Calculated properties

formula; symmetry; method; remark; result
AlFe4Ga3Ge4; I4mm; SevenNet-l3i5 (machine-learned potential); -; unit cell volume (24 atoms) 352.0 Å³
HgS4Sb2; C2/m; r2SCAN+rVV10; -; "unit cell volume 378.3 Å³; number of atoms in the cell 14"
CuGa2In2O8Zn; Pm; r2SCAN; -; "unit cell volume 163.5 Å³; number of atoms in the cell 14"
BaCo3O5Sr; Amm2; SevenNet-0 (machine-learned potential); doubtful: it relaxed to a cell whose proportions differ from the given one's by over 8%; "unit cell volume 300.2 Å³; number of formula units Z 2"
Nb3Au; Pm-3n; HSE06; -; "unit cell volume 140.7 Å³; number of formula units Z 2"
Ba6Nb9O30Ru; Cmm2; r2SCAN; -; "unit cell volume 1277 Å³; number of formula units Z 2"
SiTi3; Pm-3n; LDA; -; "unit cell volume 117.1 Å³; number of atoms in the cell 8"
AgInGeS4; I-4; PET-OMat-S (machine-learned potential); -; unit cell volume (14 atoms) 357.9 Å³
orthorhombic PdSe2; Pbca; rVV10; -; "unit cell volume (Z = 4) 254.3 Å³; volume per atom 21.19 Å³"
Cr2O13Ta4; C2/m; r2SCAN+U; -; "unit cell volume 494.8 Å³; number of atoms in the cell 38; volume per atom 13.02 Å³"
CaHfO3; Imma; r2SCAN; -; "unit cell volume (Z = 4) 255.9 Å³; volume per atom 12.80 Å³"
Al2Ge2Nd; P-3m1; vdW-DF-cx; -; unit cell volume (5 atoms) 107.2 Å³
AsHfLaO6; Pbcn; r2SCAN+rVV10; -; "unit cell volume 459.7 Å³; number of formula units Z 4; volume per atom 12.77 Å³"
Cs3Pb4Rb; Cmcm; r2SCAN; -; "unit cell volume 1645 Å³; number of formula units Z 4"
Ta5Se4; I4/m; r2SCAN+D3(BJ); -; unit cell volume (Z = 2) 328.0 Å³
Ge2N2O; I4/mmm; r2SCAN; -; unit cell volume (10 atoms) 131.7 Å³